At the r2SCAN level, VRh₂Ir [Amm2, orthorhombic] shows a volume of the conventional unit cell (16 atoms) of 216.5 Å³ and a volume per atom of 13.53 Å³.
At the rev-vdW-DF2 level, Cu₂IrAg [Pmmm, orthorhombic] shows a volume of the conventional unit cell of 55.52 Å³ and a number of formula units Z of 1.
At the r2SCAN level, Y₄InSi [P2₁/m, monoclinic] shows a volume of the conventional unit cell (Z = 2) of 328.3 Å³.
According to r2SCAN+rVV10, Lu₂MgSe₄ [Fd3̄m, cubic] has a volume of the conventional unit cell of 1484 Å³ and a number of formula units Z of 8.
According to PBEsol, GeTiO4 [C2] has a volume of the conventional unit cell of 494.6 Å³ and a number of formula units Z of 4.
According to r2SCAN, Hf₄TeS [P3̄m1, trigonal] has a volume of the conventional unit cell of 255.1 Å³ and a number of formula units Z of 2.
At the r2SCAN level, Pt₂Ni₃Sn₄ [P3m1, trigonal] shows a volume of the conventional unit cell (9 atoms) of 157.0 Å³.
According to r2SCAN, Na₂TaNbO₆ [P2₁, monoclinic] has a volume of the conventional unit cell of 235.2 Å³ and a number of atoms in the cell of 20.
At the r2SCAN+rVV10 level, boron oxyfluoride [P4₂/m, tetragonal] shows a volume of the conventional unit cell of 104.6 Å³ and a number of formula units Z of 4.
At the r2SCAN level, IrO3 [R-3c] shows a volume of the conventional unit cell (hexagonal axes) of 255.1 Å³ and a number of formula units Z of 6.
At the PBEsol+D3(BJ) level, TeSe₂ [C2, monoclinic] (remark: doubtful: it relaxed to a cell whose proportions differ from the given one's by over 8%) shows a volume of the conventional unit cell (Z = 2) of 146.5 Å³.
According to r2SCAN, Ca₄CoCuAg₂N₂ [I4/mmm, tetragonal] has a volume of the conventional unit cell of 369.8 Å³ and a number of formula units Z of 2.
According to HSE06, SrLaAg₂Sn₂ [P3̄m1, trigonal] has a volume of the conventional unit cell of 167.4 Å³ and a number of formula units Z of 1.
At the PBEsol level, BiGaO₃ [R3c, rhombohedral] shows a volume of the conventional unit cell (hexagonal axes) of 361.5 Å³ and a number of atoms in the cell of 30.
According to SevenNet-0 (machine-learned potential), Pb₂ZrHfO₆ [P4/mmm, tetragonal] has a volume of the conventional unit cell of 146.3 Å³ and a number of formula units Z of 1.
At the r2SCAN level, YScCS [P6₃mc, hexagonal] shows a volume of the conventional unit cell (8 atoms) of 138.1 Å³.
According to RPBE, WAl₂ [Cmmm, orthorhombic] has a volume of the conventional unit cell (Z = 4) of 185.1 Å³.
According to PBE, wurtzite silicon carbide has a volume of the conventional unit cell of 41.98 Å³ and a number of atoms in the cell of 4.
According to SG4, LaGaZn [C2/m, monoclinic] has a volume of the conventional unit cell (Z = 4) of 259.1 Å³.
According to r2SCAN+SOC, InB₂N₂P [P3m1, trigonal] has a volume of the conventional unit cell of 66.72 Å³ and a number of formula units Z of 1.
At the SCAN level, AuVO3 [R-3] shows a volume of the conventional unit cell (hexagonal axes) of 361.4 Å³ and a number of atoms in the cell of 30.
According to LDA, Cs₂NaSbBr₆ [Fm3̄m, cubic] has a volume of the conventional unit cell (40 atoms) of 1339 Å³ and a volume per atom of 33.49 Å³.
According to PBEsol, Nb₃Ge₂ [P4/mbm, tetragonal] has a volume of the conventional unit cell of 163.9 Å³ and a number of formula units Z of 2.
At the r2SCAN+rVV10 level, SrCa5O6 [C2/m] shows a volume of the conventional unit cell of 341.1 Å³, a number of atoms in the cell of 24 and a volume per atom of 14.21 Å³.
According to HSE06+D3, SnZrBr₆ [C2/m, monoclinic] has a volume of the conventional unit cell of 552.3 Å³ and a number of atoms in the cell of 16.
At the PBE0 level, ScAlCO [R3̄m, rhombohedral] shows a volume of the conventional unit cell (hexagonal axes) of 277.0 Å³ and a number of formula units Z of 6.
According to r2SCAN, orthorhombic perovskite strontium plumbate has a volume of the conventional unit cell of 295.2 Å³ and a number of formula units Z of 4.
According to PBEsol, Ba₂SrZrAl₂O₉ [P3̄m1, trigonal] has a volume of the conventional unit cell of 186.2 Å³ and a number of formula units Z of 1.
At the r2SCAN+rVV10 level, ScTaCN [P4/nmm, tetragonal] shows a volume of the conventional unit cell of 88.88 Å³ and a number of atoms in the cell of 8.
At the r2SCAN level, InSeO₃F [P2₁/m, monoclinic] shows a volume of the conventional unit cell of 180.4 Å³ and a number of atoms in the cell of 12.
According to r2SCAN+D3(BJ), Al₂Te₅ [P1̄, triclinic] has a volume of the conventional unit cell of 227.4 Å³ and a number of atoms in the cell of 7.
At the rVV10 level, TlVF₆ [R3̄m, rhombohedral] shows a volume of the conventional unit cell (hexagonal axes) of 368.0 Å³ and a number of atoms in the cell of 24.